ZrTaC2 (P4/mmm, tetragonal) / PW91 / cell volume 48.32 Å³ / number of formula units Z 1
NbW3 (Cmmm) / PBEsol / cell volume (Z = 2) 128.4 Å³ / volume per atom 16.06 Å³
In3SnPS3 (P3m1, trigonal) / rev-vdW-DF2 / cell volume 216.4 Å³ / number of formula units Z 1
Sr3Nd2Al2O9 (I4/mmm, tetragonal) / r²SCAN+rVV10 / cell volume 416.0 Å³ / number of atoms in the cell 32
CoFe3Cr2(PO4)6 (R3, rhombohedral) / r²SCAN+U / cell volume (hexagonal axes, 108 atoms) 1263 Å³
Zr3Sn (Pm-3m, cubic) / PBEsol+SOC / cell volume (4 atoms) 85.87 Å³ / volume per atom 21.47 Å³
GeSe2 (P-3m1) / vdW-DF3-opt1 / cell volume (Z = 1) 67.37 Å³ / volume per atom 22.46 Å³
TiCrB3 (Cmcm, orthorhombic) / PBEsol / cell volume 171.1 Å³ / number of formula units Z 4
Co2AlSi2 (P-3m1, trigonal) / r²SCAN+rVV10 / cell volume (Z = 1) 59.88 Å³
MnAlSb2O6 (P-1, triclinic) / r²SCAN+rVV10 / cell volume (Z = 2) 285.6 Å³
HfNb2C2 (R-3m) / r2SCAN / cell volume (hexagonal axes) 201.9 Å³ / number of atoms in the cell 15
CsYZnSe3 (Cmcm, orthorhombic) / PBE+D3 / cell volume 705.6 Å³ / number of formula units Z 4
LiLuOF2 (Pbcm, orthorhombic) / r2SCAN / cell volume (Z = 4) 230.2 Å³
ScGa (Pm-3m, cubic) / r2SCAN / cell volume 37.26 Å³ / number of atoms in the cell 2
GaAl2As2P (P3m1) / PBEsol / cell volume (6 atoms) 131.7 Å³
Zn6ZrO8 (Fm-3m, cubic) / rigid-ion Morse (force field) / cell volume (Z = 4) 625.2 Å³
In4Hf3O12 (P1, triclinic) / MACE-MPA-0 (machine-learned potential) / cell volume (19 atoms) 239.0 Å³
Nb2FeNi3 (P63/mmc) / r2SCAN / cell volume 156.7 Å³ / number of atoms in the cell 12 / volume per atom 13.06 Å³
brown phase BaNd2CuO5 / LDA / cell volume 249.8 Å³ / number of atoms in the cell 18 / volume per atom 13.88 Å³
LiYW2O8 (C2/c, monoclinic) / HSE06 / cell volume (48 atoms) 763.7 Å³
Sn5Ge4Si (I-4) / HSE06 / cell volume 568.3 Å³ / number of atoms in the cell 20
MoOSe (P2_13, cubic) / PBEsol / cell volume 172.1 Å³ / number of formula units Z 4
Mn2Ni4Zn3 (P-3m1) / r2SCAN / cell volume (Z = 1) 108.4 Å³
MoNi8 (I4/mmm, tetragonal) / PBE / cell volume 203.6 Å³ / number of atoms in the cell 18 / volume per atom 11.31 Å³